Calculated properties

BaCa2WN4 (Pmn21); r2SCAN; max. thickness-shear k² 11.7 %; maximum e_31,f 1.05 C m⁻²; (e_31,f²/ε)_max 10.1 GPa
AgCd2GaS4 (Pmn21); r2SCAN; max. thickness-shear k² 4.1 %; maximum e_31,f 0.43 C m⁻²; (e_31,f²/ε)_max 2.2 GPa